| Compound | Symmetry | Functional | Result |
|---|---|---|---|
| BaCdBiH | P4/nmm | r²SCAN | volume of the unit cell 212.1 Å³; number of formula units Z 2 |
| Au3Nb4 | P6/mmm | LDA | volume of the unit cell 119.9 Å³; number of formula units Z 1 |
| Zn2Cd2SSe3 | Amm2 | HSE06 | volume of the unit cell 401.2 Å³; number of atoms in the cell 16 |
| In2ZnSe2Te2 | C2 | PBE | volume of the unit cell (Z = 2) 450.5 Å³ |
| ZnRh2Ge | P4/mmm | AM05 | volume of the unit cell (Z = 1) 53.61 Å³; volume per atom 13.40 Å³ |
| Sc4CBiPb | Cmcm | PET-OMat-S (machine-learned potential) | volume of the unit cell (28 atoms) 617.6 Å³; volume per atom 22.06 Å³ |
| Rh3Sc5 | Cmmm | r²SCAN | volume of the unit cell (16 atoms) 288.6 Å³; volume per atom 18.04 Å³ |
| MgAg2SiTe4 | Pmn2_1 | r²SCAN | volume of the unit cell (Z = 2) 500.2 Å³ |
| Al2InP2As | I-4m2 | r2SCAN+D4 | volume of the unit cell (12 atoms) 272.6 Å³ |
| Hf2Zr4PtAu3Ni2Al6 | Cm | r2SCAN+rVV10 | volume of the unit cell 621.3 Å³; number of atoms in the cell 36 |
| Ga3B4N6As | R3m | PET-MAD-S 1.6 (machine-learned potential) | volume of the unit cell (hexagonal axes, 42 atoms) 391.4 Å³ |
| Ga4NbZr | Cmcm | r²SCAN | volume of the unit cell (48 atoms) 808.8 Å³ |
| Ru4TiCr2MgBa8O24 | P4/mmm | r²SCAN | volume of the unit cell (40 atoms) 509.6 Å³ |
| Cd2Ca3Sb4 | C2/m | PBEsol | volume of the unit cell 490.9 Å³; number of atoms in the cell 18 |
| ZrBe5 | P6/mmm | vdW-DF-cx | volume of the unit cell (Z = 1) 62.65 Å³ |
| PbZn4S4Te | R3m | PBEsol | volume of the unit cell (hexagonal axes, Z = 3) 696.1 Å³ |